Calculated properties

PET-OMAD-S (machine-learned potential) predicts that CdInPTe [R3m, #160] has a frequency of the lowest Γ-point optical mode (negative values denote imaginary frequencies) of 38.88 cm⁻¹, a mean linear expansion coefficient α at 300 K of 4.132 ppm/K, an overall Grueneisen parameter (T = 300 K) of 0.469, a Cp (300 K) of 94.56 J/(mol K) and a S at 298.15 K of 159.40 J/(mol K).
PBEsol predicts that LaAlGe (lanthanum aluminum germanide) [I4_1md, #109] has a frequency of the lowest Γ-point optical mode (negative values denote imaginary frequencies) of 72.51 cm⁻¹, a mean linear expansion coefficient α at 300 K of 11.73 ppm/K, an overall Grueneisen parameter (T = 300 K) of 1.609, a Cp (300 K) of 71.37 J/(mol K) and a S at 298.15 K of 101.52 J/(mol K).
r²SCAN predicts that NiGe [P213] has a frequency of the lowest Γ-point optical mode (negative values denote imaginary frequencies) of 84.77 cm⁻¹, a mean linear expansion coefficient α at 300 K of 18.07 ppm/K, an overall Grueneisen parameter (T = 300 K) of 2.599, a Cp (300 K) of 50.18 J/(mol K) and a S at 298.15 K of 71.48 J/(mol K).
PBEsol gives SnGeSi2O8 [Immm] a frequency of the lowest Γ-point optical mode (negative values denote imaginary frequencies) of 132.3 cm⁻¹, an average electronic part of the relative permittivity of 3.995, a mean linear expansion coefficient α at 300 K of 5.042 ppm/K, an overall Grueneisen parameter (T = 300 K) of 1.247, a Cp (300 K) of 199.1 J/(mol K) and a S at 298.15 K of 152.2 J/(mol K).